## Sn₃BrCl₅ in #38
r²SCAN+rVV10 results
unit cell volume (Z = 2): 474.1 Å³